| formula | space group | functional | result |
|---|---|---|---|
| orthorhombic mercuric selenide (HgSe) | Cmc2_1 | DFT (LDA) | unit-cell volume 220.8 Å³; number of formula units Z 4 |
| Rh6Sn4B | P63/mmc | DFT (r2SCAN) | volume of the conventional unit cell (22 atoms) 375.3 Å³ |
| alpha-LiAlO2 | R-3m | rSCAN | volume of the conventional unit cell (hexagonal axes) 95.17 Å³; number of atoms in the cell 12 |
| rhombohedral ZnZr2N3 | R3m | r2SCAN+rVV10 | volume of the unit cell (hexagonal axes) 218.9 Å³; number of formula units Z 3 |
| hexagonal CsNaS | P-6m2 | MS-B86bl | cell volume 103.1 Å³; number of atoms in the cell 3 |
| rhombohedral Al4As3Sb | R3m | DFT (r2SCAN) | cell volume (hexagonal axes) 586.7 Å³; number of formula units Z 3 |
| Cu2SnTe3 | Imm2 | PET-MAD-S 1.6 (machine-learned potential) | unit cell volume (12 atoms) 344.9 Å³ |
| monoclinic Cu2HgSnSeS3 | Cm | DFT (r2SCAN) | unit cell volume (Z = 2) 353.6 Å³ |
| orthorhombic NbRuO4 | Cmmm | DFT (PBEsol) | unit cell volume 132.4 Å³; number of atoms in the cell 12; volume per atom 11.03 Å³ |
| monoclinic MgZn3S3Se | Cm | DFT (r2SCAN) | unit cell volume 337.6 Å³; number of formula units Z 2; volume per atom 21.10 Å³ |
| cubic In2Ge | Fm-3m | vdW-DF-cx | unit cell volume (Z = 4) 323.0 Å³ |
| tetragonal MoGeSi | I4mm | DFT (PBE) | unit-cell volume (6 atoms) 86.83 Å³ |
| monoclinic Ba2Ge2Si | C2/m | DFT (r2SCAN) | cell volume V 599.8 Å³; number of atoms in the cell 20; volume per atom 29.99 Å³ |
| orthorhombic Co2Au5Si | Pbam | DFT (r2SCAN) | unit cell volume (16 atoms) 254.2 Å³; volume per atom 15.89 Å³ |
| AlB2-type CaSi2 | P6/mmm | SevenNet-0 (machine-learned potential) | unit cell volume (Z = 1) 61.37 Å³ |
| TaRuN2 | P321 | SG4 | cell volume V 130.4 Å³; number of atoms in the cell 12 |
| orthorhombic MnFeSe2 | Pna2_1 | r2SCAN+rVV10 | unit cell volume (16 atoms) 373.8 Å³ |
| monoclinic GaAlO3 | C2/m | PET-OMAD-S (machine-learned potential) | unit-cell volume (20 atoms) 198.0 Å³ |
| orthorhombic Y2CrB6 | Pbam | DFT (r2SCAN) | unit cell volume (36 atoms) 383.0 Å³; volume per atom 10.64 Å³ |
| cubic Li3AgCl4 | Pm-3m | MACE-MPA-0+D3(BJ) (machine-learned potential) | cell volume V 145.4 Å³; number of atoms in the cell 8; volume per atom 18.18 Å³ |
| tetragonal Mg2CdZn2Te5 | I-4m2 | HSEsol | unit cell volume 622.1 Å³; number of formula units Z 2 |
| triclinic CuCoInO4 | P-1 | r2SCAN+U | cell volume V 163.9 Å³; number of atoms in the cell 14; volume per atom 11.71 Å³ |
| orthorhombic sodium fluoborate | - | DFT (PBEsol) | unit cell volume (24 atoms) 292.6 Å³ |
| Cd2SSe | I-42d | PET-OMAD-S+D3(BJ) (machine-learned potential) | conventional cell volume 409.3 Å³; number of formula units Z 4 |
| monoclinic LuAlBr4Cl2 | C2 | optB88-vdW | volume of the unit cell 455.5 Å³; number of atoms in the cell 16 |
| orthorhombic NiPtPd4Tl2 | Cmmm | DFT (r2SCAN) | volume of the unit cell 260.6 Å³; number of atoms in the cell 16 |
| zinc-blende indium(III) arsenide | - | revTPSS | cell volume V 229.2 Å³; number of formula units Z 4 |
| Co2InVO6 | Cmcm | PBE+U | unit-cell volume (Z = 4) 564.0 Å³; volume per atom 14.10 Å³ |
| hexagonal LaPdSn | P-6m2 | optB88-vdW | unit cell volume 75.65 Å³; number of atoms in the cell 3; volume per atom 25.22 Å³ |
| WC-type zirconium monotelluride | - | DFT (r2SCAN) | volume of the conventional unit cell 48.55 Å³; number of formula units Z 1 |
| trigonal Al3N2P | P3m1 | DFT (PBE) | conventional cell volume (6 atoms) 81.32 Å³ |
| trigonal CsK5As2 | P3m1 | r2SCAN+rVV10 | cell volume V 305.4 Å³; number of formula units Z 1 |